WC predicts that GaHBr (C2/m) has a unit-cell volume of 318.2 Å³ and a number of formula units Z of 4. r²SCAN+rVV10 predicts that SrCa2Pt (Cmcm) has a conventional cell volume of 517.6 Å³ and a number of formula units Z of 4. PBEsol gives Ge2BiSb3Se8 (Cm) a unit cell volume of 749.9 Å³, a number of formula units Z of 2 and a volume per atom of 26.78 Å³. LDA predicts that germanium carbide (P6$_{3}$/mmc) has a volume of the unit cell of 72.25 Å³ and a number of formula units Z of 2. PBEsol predicts that BST50 (Fm$\bar{3}$m) has a cell volume (40 atoms) of 486.2 Å³. revPBE gives D03 Ni$_{3}$Sb a unit cell volume of 212.8 Å³ and a number of atoms in the cell of 16. r²SCAN+rVV10 gives Np2Se4S (P42/nmc) a cell volume of 314.9 Å³ and a number of atoms in the cell of 14. PBE+U gives ferric oxide (Cmc2$_{1}$) a cell volume of 329.0 Å³ and a number of formula units Z of 4. PET-OMAD-S (machine-learned potential) predicts that Ga2AlInN2As2 (Pm) has a cell volume V (8 atoms) of 136.7 Å³ and a volume per atom of 17.08 Å³. PBEsol predicts that Al$_{6}$W (Cmcm) has a cell volume of 467.0 Å³ and a number of atoms in the cell of 28. r²SCAN predicts that CsSnBi (P63mc) has a cell volume of 264.1 Å³, a number of formula units Z of 2 and a volume per atom of 44.01 Å³. r²SCAN predicts that GaNaTe2 (Pmc21) has a unit cell volume of 277.4 Å³ and a number of formula units Z of 2. MACE-MPA-0+D3(BJ) (machine-learned potential) predicts that GeSnSi$_{2}$O$_{8}$ (P3) has a unit cell volume of 219.4 Å³, a number of formula units Z of 1 and a volume per atom of 18.29 Å³. r²SCAN gives ScLaMgO$_{4}$ (Aem2) a unit-cell volume (Z = 4) of 353.0 Å³. MACE-MPA-0 (machine-learned potential) predicts that In3AlAs4 (R3m) has a cell volume V (hexagonal axes) of 671.7 Å³ and a number of formula units Z of 3. PET-OMAD-S (machine-learned potential) predicts that NbTaNa$_{2}$O$_{6}$ (P4/m) has a conventional cell volume of 119.0 Å³, a number of formula units Z of 1 and a volume per atom of 11.90 Å³.